{"formula": "CrN3Sr2", "sg": "P-1", "case": "at 300 K", "xc": "r2SCAN meta-GGA", "frequency below which phonons contribute 50% of κL [1/cm]": 55, "frequency below which phonons contribute 90% of κL [1/cm]": 163}